According to r2SCAN, Zr$_{5}$Al [Cm, no. 8] has a computed band gap E$_{g}$ of 0.00 eV.